compound, symmetry, case, functional, result
Ge2HfV, "Imm2, No. 44", -, PBEsol, lowest Γ-point phonon frequency excluding acoustic modes (imaginary reported as negative) 74.08 cm-1; λep 0.745; electron mean free path λ (300 K) 1.617 nm
spinel CdGa2O4, -, -, PET-OMat-S (machine-learned potential), lowest Γ-point phonon frequency excluding acoustic modes (imaginary reported as negative) 124.3 cm-1
Al4AsNPSb, "I-4, No. 82", -, PBEsol, lowest Γ-point phonon frequency excluding acoustic modes (imaginary reported as negative) 99.37 cm-1
Br3CsGe, "Pnma, No. 62", -, r2SCAN, lowest Γ-point phonon frequency excluding acoustic modes (imaginary reported as negative) -83.45 cm-1
R-phase BiFeO3, -, "(10-10) biaxial strain, ε∥ = +2%, ε⊥ = 0", PBEsol, lowest Γ-point phonon frequency excluding acoustic modes (imaginary reported as negative) 77.31 cm-1
Cl2HgO2Sn2, "C2/m, No. 12", -, rVV10, lowest Γ-point phonon frequency excluding acoustic modes (imaginary reported as negative) 42.17 cm-1
PSc4Se3, "Pm-3m, No. 221", ε_biax = +2% in the (111) plane, HSE06, lowest Γ-point phonon frequency excluding acoustic modes (imaginary reported as negative) 79.36 cm-1
CSiSn2, "P3m1, No. 156", "+2% strain along [0001], no Poisson relaxation", HSE06, lowest Γ-point phonon frequency excluding acoustic modes (imaginary reported as negative) 65.79 cm-1
NiRuW2, "P4/mmm, No. 123", -, PET-OMat-S (machine-learned potential), lowest Γ-point phonon frequency excluding acoustic modes (imaginary reported as negative) 101.7 cm-1
GaSb, -, shear strain of +3.6% between the [001] and [110] directions, PET-MAD-S 1.6 (machine-learned potential), lowest Γ-point phonon frequency excluding acoustic modes (imaginary reported as negative) 218.3 cm-1
S2Se4Sn3, "P3m1, No. 156", +1% [0001] uniaxial strain, HSE06+D3(BJ), lowest Γ-point phonon frequency excluding acoustic modes (imaginary reported as negative) 23.44 cm-1
SrInF6, Fm-3m, -, r2SCAN, lowest Γ-point phonon frequency excluding acoustic modes (imaginary reported as negative) 22.07 cm-1
Al3CoSi2Y3, "P-62m, No. 189", -, HSE06, lowest Γ-point phonon frequency excluding acoustic modes (imaginary reported as negative) 141.1 cm-1
BaSr2MgSi2O8, P-3m1, on the lattice of BaCa2MgSi2O8, r2SCAN, lowest Γ-point phonon frequency excluding acoustic modes (imaginary reported as negative) 81.91 cm-1
Hg2Se2TeZn, "I-4m2, No. 119", -, SevenNet-0 (machine-learned potential), lowest Γ-point phonon frequency excluding acoustic modes (imaginary reported as negative) 19.88 cm-1
Br5ClCs2Li4, "I-42m, No. 121", pressurized to 0.5 GPa, r2SCAN, lowest Γ-point phonon frequency excluding acoustic modes (imaginary reported as negative) 50.33 cm-1
AuCaSnZn2, "I4mm, No. 107", lattice fixed to that of CaAuZn2Ge, PBEsol, lowest Γ-point phonon frequency excluding acoustic modes (imaginary reported as negative) 32.78 cm-1
AgCuIn2Te4, "I-4, No. 82", pressurized to 2 GPa, PBEsol, lowest Γ-point phonon frequency excluding acoustic modes (imaginary reported as negative) 33.66 cm-1
Al6CuPt, "P4/mmm, No. 123", -, EAM (force field), lowest Γ-point phonon frequency excluding acoustic modes (imaginary reported as negative) 85.39 cm-1
Cl6GeK2, "I4/m, No. 87", shear strain of +4.5% between the [100] and [001] directions, PBEsol, lowest Γ-point phonon frequency excluding acoustic modes (imaginary reported as negative) 28.67 cm-1; one-third of the trace of the high-frequency dielectric tensor 3.059; direction-averaged n(0) 1.749
AsAu2S4Sb, "P1, No. 1", ε_biax = -1% in the (010) plane, PBEsol, lowest Γ-point phonon frequency excluding acoustic modes (imaginary reported as negative) 33.46 cm-1
CoPtW, "Imm2, No. 44", +2% [010] uniaxial strain, PBEsol, lowest Γ-point phonon frequency excluding acoustic modes (imaginary reported as negative) 120.2 cm-1
AlFe2Zr2, "Immm, No. 71", "+3% strain along [100], no Poisson relaxation", PBEsol, lowest Γ-point phonon frequency excluding acoustic modes (imaginary reported as negative) 129.3 cm-1
Ba2IrO4, "I4/mmm, No. 139", -1% [110] uniaxial strain, MACE-MPA-0 (machine-learned potential), lowest Γ-point phonon frequency excluding acoustic modes (imaginary reported as negative) 79.64 cm-1